Within r²SCAN, Pd₄AuCuSn₂ (space group Pmmm) is found to have a unit cell volume (8 atoms) of 129.4 Å³.